Calculated properties

Q: What does PET-OMat-S (machine-learned potential) give for Ag₂Au₄Cd₂Sn (C2/m, #12)?
A: The unit cell volume is 357.8 Å³, the number of formula units Z is 2 and the volume per atom is 19.88 Å³.

Q: What does PET-OMAD-S (machine-learned potential) give for Al₂In₂N₃P (P3m1, #156)?
A: The unit cell volume is 122.0 Å³ and the number of atoms in the cell is 8.

Task: estimate the DFT (PBEsol) result for CaZnO2 (Pmmn).
Answer: unit cell volume (8 atoms) 92.06 Å³

Q: What does MEAM (force field) give for Pt₃V (P6₃/mmc, #194)?
A: The unit cell volume (8 atoms) is 115.6 Å³.

Task: estimate the r2SCAN0 result for orthorhombic dicalcium germanide.
Answer: unit cell volume 334.7 Å³ and number of formula units Z 4

Task: estimate the rev-vdW-DF2 result for Br₂MgMoTe₂ (P3m1, #156).
Answer: unit cell volume (Z = 1) 157.2 Å³

Q: What does DFT (PBEsol) give for Ti6Al2P (P-62m)?
A: The unit cell volume is 142.7 Å³ and the number of atoms in the cell is 9.

Task: estimate the hybrid DFT (HSE06) result for BaN₃Ta (Cmcm, #63).
Answer: unit cell volume 356.5 Å³ and number of atoms in the cell 20

Task: estimate the DFT (r2SCAN) result for CaTe (calcium telluride) (P6₃/mmc, #194).
Answer: unit cell volume 131.8 Å³ and number of atoms in the cell 4

Q: What does PET-OMAD-S (machine-learned potential) give for AgIn₂ (P6₃/mmc, #194)?
A: The unit cell volume is 130.9 Å³ and the number of formula units Z is 2.

Q: What does DFT (r2SCAN) give for Nb₈O₉Ru (Pmmm, #47)?
A: The unit cell volume (Z = 1) is 222.1 Å³.

Q: What does r2SCANh give for HMg₁₆N₂₃Sb₈ (P1, #1)?
A: The unit cell volume (Z = 1) is 644.2 Å³.

Task: estimate the mBEEF result for BaFeO₆Te (P312, #149).
Answer: unit cell volume 131.2 Å³, number of formula units Z 1 and volume per atom 14.57 Å³

Q: What does MACE-MPA-0 (machine-learned potential) give for CdSeTeZn (R3m, #160)?
A: The unit cell volume (hexagonal axes) is 286.0 Å³ and the number of formula units Z is 3.

Task: estimate the DFT (r2SCAN) result for Ge₂HfO₈Zr (Cm, #8).
Answer: unit cell volume 303.2 Å³ and number of atoms in the cell 24

Q: What does HSE06+D3 give for β-magnesium molybdate (remark: D3 may have made this false)?
A: The unit cell volume (Z = 8) is 626.4 Å³.